First-principles data

Ca3PdAl3Ge2 (calcium palladium aluminum germanide) in P-62m by GGA-PBEsol -> unit-cell volume (9 atoms) 179.6 Å³
Cd4HgS5 (cadmium mercury sulfide) in R3m by GGA-PBEsol -> unit-cell volume (hexagonal axes) 748.6 Å³, number of formula units Z 3